Computed values

orthorhombic YLuInF7 (Amm2, #38) by r2SCAN meta-GGA → mass density 5.073 g/cc, ⟨d_NN⟩ 2.261 Å, cell length a 4.306 Å, cell parameter along the b axis 6.942 Å, cell length c 11.21 Å, ⟨d⟩ from the Y site to its 7 NNs 2.217 Å